DFT results

With r2SCAN meta-GGA, we obtain for a small hole polaron in NaCdAs (Pnma) (remark: no self-trapped carrier was found) a self-trapping energy of 0.00 eV. Calculations on Hf2MoCu (P4/mmm) (on the lattice of Hf2MoPt) with DFT (PBEsol) yield a phonon-induced electrical resistivity parallel to the basal plane at room temperature of 26.99 μΩ cm, a phonon-limited resistivity along the c axis at room temperature of 25.80 μΩ cm, an electron-phonon coupling parameter of 0.600 and an electronic mean free path at room temperature of 3.850 nm. Calculations on PbCu2GeS4 (I-42m) with r2SCAN meta-GGA yield an electric field gradient V_zz at Pb of 24.7 ×10²¹ V/m², an asymmetry parameter η of the Pb EFG tensor of 0.00, an electric field gradient V_zz at Cu of 3.41 ×10²¹ V/m², an asymmetry parameter η of the Cu EFG tensor of 0.00, a magnitude of e²qQ/h at the Cu site of 18.1 MHz and a highest nuclear quadrupole resonance frequency of copper of 9.07 MHz. With r2SCAN+rVV10, we obtain for KAmPo2 (R-3m) a K 3p orbital occupancy per atom of 6.0, a normalized first moment of the occupied K 3p projected density of states about E_F of -14.08 eV, an Am 6d orbital occupancy per atom of 1.9, a normalized first moment of the occupied Am 6d projected density of states about E_F of -2.95 eV, an Am 5f orbital occupancy per atom of 6.6 and a normalized first moment of the occupied Am 5f projected density of states about E_F of -0.62 eV. Calculations on tetragonal CuGaS2(101) covered by α-CdP2(110) with r2SCAN+rVV10 with HSE06 band edges yield a valence band lineup (CdP2 measured from CuGaS2) of 0.12 eV and a conduction band lineup (CdP2 measured from CuGaS2) of 0.05 eV. Calculations on a nanosheet of PdTaF6 (C2/m) (1 layer) with r2SCAN+D3(BJ) yield a cleavage energy E_cl of 0.29 J/m2. With r2SCAN meta-GGA, we obtain for NaSr2TeO6 (P21/c) a Sr 4d projected DOS at the Fermi level (states/eV per Sr atom) of 0.038, a Te 5s projected DOS at the Fermi level (states/eV per Te atom) of 0.00, a Te 5p projected DOS at the Fermi level (states/eV per Te atom) of 0.002 and an O 2p projected DOS at the Fermi level (states/eV per O atom) of 0.57. With r2SCAN with HSE06 band edges, we obtain for the PtIn2/AlN(0001) contact (remark: this method failed its lab check) an n-type barrier height of 2.54 eV and a p-type barrier height of 3.07 eV.